Calculated properties

Task: estimate the LDA result for ordered CaSe0.8Te0.2 (I4/m).
Answer: hole effective mass mh* harmonically averaged over directions 0.369 m0

Q: What does r2SCAN+rVV10 give for La3MoAs5 (Pbam)?
A: The average volume per atom is 24.7 Å³ per atom.

Task: estimate the HSE06 + SOC result for free holes in CaTi4O9 (P4/n).
Answer: Seebeck coefficient at 300 K and a carrier concentration of 1e+18 cm⁻³ 764 μV/K, Seebeck coefficient at 300 K and a carrier concentration of 1e+19 cm⁻³ 566 μV/K, Seebeck coefficient at 300 K and a carrier concentration of 1e+20 cm⁻³ 368 μV/K and Seebeck coefficient at 300 K and a carrier concentration of 1e+21 cm⁻³ 175 μV/K

Task: estimate the r2SCAN result for Sc3NiCu2Zn3 (P-62m).
Answer: computed band gap 0.00 eV

Task: estimate the SCAN+rVV10 result for Ta3B4 (Immm) (ε_biax = -1.2% in the (001) plane).
Answer: electronic density of states near the Fermi level (within about 0.2 eV) 0.242 states/eV per atom, total energy per atom referenced to zero strain 6.237 meV/atom and average of the two in-plane principal stresses (tension taken as positive) -8.118 GPa

Task: estimate the HSE06 result for Ga2Al2P3As (P3m1).
Answer: computed band gap 1.93 eV

Task: estimate the r2SCAN+rVV10 result for KZn(CO3)F (P-6c2).
Answer: computed direct gap Eg^dir 4.79 eV

Task: estimate the r2SCAN result for EuPdSn (Pnma).
Answer: electronic density of states N(EF) with SO coupling 1.00 per eV per atom

Task: estimate the r2SCAN+rVV10 result for C8H6Cl4CuN4 (P21/c).
Answer: single-crystal elastic constant C44 20.2 GPa, single-crystal elastic constant C55 4.8 GPa, single-crystal elastic constant C66 5.4 GPa, single-crystal elastic constant C15 -0.2 GPa, single-crystal elastic constant C25 -2.6 GPa and single-crystal elastic constant C35 -0.2 GPa

Q: What does r2SCAN give for SrTiN2 (P4/nmm)?
A: The rigidity modulus is 56 GPa and the Young's modulus E is 148 GPa.

Q: What does r2SCAN with HSE06 band edges give for interstitial bismuth in CaBi2O4 (C2/m) (remark: further charges may be stable)?
A: The trap level Et − Ev (3+/1−) is 2.52 eV, the trap depth Ec − Et (3+/1−) is 0.40 eV, the trap level Et − Ev (1−/2−) is 2.64 eV, the trap depth Ec − Et (1−/2−) is 0.27 eV, the trap level Et − Ev (2−/3−) is 2.80 eV and the trap depth Ec − Et (2−/3−) is 0.11 eV.

Q: What does r2SCAN give for Ca7Mg2N6 (C2/m)?
A: The average on-site harmonic force constant for calcium is 126 N/m, the average on-site harmonic force constant for magnesium is 161 N/m and the average on-site harmonic force constant for nitrogen is 129 N/m.

Task: estimate the r2SCAN result for SrIrGa4 (Cmcm).
Answer: occupation n_5d per Ir atom 8.2, DOS-weighted average of E − EF over occupied Ir 5d states -2.80 eV, occupation n_4s per Ga atom 1.2, DOS-weighted average of E − EF over occupied Ga 4s states -6.04 eV, occupation n_4p per Ga atom 2.1 and DOS-weighted average of E − EF over occupied Ga 4p states -3.04 eV

Q: What does r2SCAN give for Zr2Nb3MoB12 (P6/mmm)?
A: The magnetization M is 0.00 Bohr magnetons per atom.

Task: estimate the r2SCAN result for TaFe4Ag (F-43m).
Answer: imaginary part of the interband dielectric function at 3 eV 16 and imaginary part of the interband dielectric function at 5 eV 9.1

Task: estimate the HSE06 result for InAl2B28 (P1).
Answer: computed band gap 0.00 eV

Task: estimate the r2SCAN result for CaAl2SiO6 (Cc).
Answer: average volume per atom 10.5 Å³ per atom

Task: estimate the r2SCAN result for Y8Ni2Pd (C2/m).
Answer: Pd quadrupolar coupling constant CQ (absolute value) 32.9 MHz and highest pure quadrupole resonance frequency of palladium 9.06 MHz

Task: estimate the r2SCAN result for Co2RuGa4 (I4/mmm).
Answer: reflectance at 450 nm 38 %, reflectance at 550 nm 57 %, reflectance at 633 nm 61 % and reflectance at 650 nm 61 %

Task: estimate the r2SCAN result for Sr2Zn2In3 (Cmcm).
Answer: resistivity–mean free path product along the worst axis 30.5 ×10⁻¹⁶ Ω m²

Task: estimate the HSE06 result for Sr3GeS4 (Pmn21).
Answer: computed band gap 2.75 eV

Q: What does r2SCAN give for the 237Np Mössbauer spectrum of Na4ThNp3S8 (R-3m)?
A: The isomer shift at Np nuclei (NpAl2 standard) is 24 mm/s.

Task: estimate the r2SCAN+rVV10 result for Pd2Si(10-10) (P-62m) grown on CaCN2(11-20) (R-3m) (remark: this method failed a lab check: work of separation).
Answer: work of separation per unit area 0.94 J m⁻²

Q: What does PBEsol give for FeRh2Co (I-4m2)?
A: The B0 is 223 GPa.